Calculated properties

Calculations on Pt3Cu (I4/mmm) (on the lattice of Co3Cu) with MACE-MPA-0 (machine-learned potential) yield a lowest optical phonon at the zone centre (negative if imaginary) of 195.9 cm⁻¹.

Calculations on Ba₂LaRuO₆ (R-3) (+1% uniaxial strain along [11-20]) with HSE06 hybrid DFT (remark: not the ground state) yield a lowest optical phonon at the zone centre (negative if imaginary) of 32.17 cm⁻¹.

Calculations on ordered Mg₀.₂₅Hg₀.₇₅S (P3m1) with vdW-DF-cx yield a lowest optical phonon at the zone centre (negative if imaginary) of 17.64 cm⁻¹.

Calculations on NbPdGa (P6₃/mmc) with GGA-PBEsol yield a lowest optical phonon at the zone centre (negative if imaginary) of 86.59 cm⁻¹, a resistivity from phonons at 300 K (in the basal plane) of 54.64 μΩ cm, a resistivity from phonons at 300 K (along c) of 16.36 μΩ cm, an electron-phonon coupling constant λ of 0.642 and an electrons' mean free path at 300 K of 3.405 nm.

Calculations on InGa₃P₂Sb₂ (C2) with MACE-MPA-0 (machine-learned potential) yield a lowest optical phonon at the zone centre (negative if imaginary) of 59.73 cm⁻¹.

Calculations on Nb₃Zn (Pm-3m) with GGA-PBEsol yield a lowest optical phonon at the zone centre (negative if imaginary) of 182.9 cm⁻¹.

Calculations on AuF2 (Cmce) (-1% uniaxial strain along [001]) with vdW-DF2 (remark: doubtful: the differences between the cells may be largely numerical noise or rounding) yield a lowest optical phonon at the zone centre (negative if imaginary) of 47.69 cm⁻¹.

With GGA-PBEsol, we obtain for LaNiCu₂ (R-3m) a lowest optical phonon at the zone centre (negative if imaginary) of 57.70 cm⁻¹.